crystal & space group & system & functional & r2SCAN energy change on adsorption of H$_{2}$ without dissociation [eV] \\
\hline
Rh4Pd2Pt & R-3m & (0001) surface & r²SCAN & -0.20 \\